Computed values

Calculations on orthorhombic Ca2Au3In in Fmmm, no. 69 with r2SCAN yield a small-sphere absorption in water over the 400–700 nm range of 28 μm²/μm³ and a small-sphere absorption in water over the 700–1350 nm range of 10 μm²/μm³.
With r2SCAN, we obtain for tetragonal SrPdAl5 in P4/mmm, no. 123 an absolute value of the nuclear quadrupole coupling constant of palladium of 15.0 MHz and a highest Pd NQR frequency of 4.49 MHz.
Calculations on LaNiSb in F-43m with HSE06 yield a calculated Eg of 0.68 eV.
With HSE06, we obtain for rhombohedral Mg2AuN in R-3m, no. 166 a calculated Eg of 0.00 eV.